compound	space group	functional	result
yttrium vanadium oxide (YVO3)	Imma, no. 74	r²SCAN+U shifted to the HSE06 gap	refractive index at long wavelengths 2.21; electronic permittivity 4.87; refractive index at 589 nm 2.35; birefringence at long wavelengths 0.245; birefringence at 589 nm 0.400; onset of direct absorption at 1 per μm 2.74 eV
RbLi6(BO3)2F	Pnma, no. 62	r2SCAN meta-GGA	mean on site force constant (Rb) 32 N/m; mean on site force constant (Li) 89 N/m; mean on site force constant (B) 628 N/m; mean on site force constant (O) 311 N/m; mean on site force constant (F) 74 N/m